Computed values

- Sn6SiO8 (space group F-43m): r²SCAN electron density-of-states effective mass 1.2 m₀, conduction band effective density of states N_c at 300 K 3.4e+19 per cm³, energy separation to the next conduction band 1.19 eV, effective hole mass 1.5 m₀, DOS effective mass m*_DOS (holes) 5.7 m₀, effective density of states for holes at T = 300 K 3.4e+20 per cm³